We ran r2SCAN+rVV10 on Mn2NiSb [P4/nmm] and found that its magnetic moment is 0.3 μB/atom.
When CuNbN2 [R-3m] is calculated with r²SCAN, the magnetic moment is 0.0 μB/atom.
We ran GGA-PBE on TmNi2Si2 [I4/mmm] (remark: 4f moments left out) and found that its magnetic moment is 0.0 μB/atom.
We ran r²SCAN on Mn3Al2O8 [P-1] and found that its magnetic moment is 0.0 μB/atom.
We ran GGA-PBEsol on SrCaZr2O6 [R3] and found that its magnetic moment is 0.0 μB/atom.
When Ba2Zn [I4/mmm] is calculated with r2SCAN+rVV10, the magnetic moment is 0.0 μB/atom.
When Hg2BF4 [P-3m1] is calculated with r²SCAN, the magnetic moment is 0.0 μB/atom.
We ran r²SCAN on Ti2TaAgCd [Fmm2] (remark: the magnetic order is undecided) and found that its magnetic moment is 0.0 μB/atom.
When LaV3O9 [P2_1/m] is calculated with r²SCAN, the magnetic moment is 0.0 μB/atom.
When KPdF3 [Pnma] is calculated with r²SCAN, the magnetic moment is 0.0 μB/atom.
When TiCuSi [Pnma] is calculated with r2SCAN+rVV10, the magnetic moment is 0.0 μB/atom.
When Cs2AgBi [Cmcm] is calculated with GGA-PBE, the magnetic moment is 0.0 μB/atom.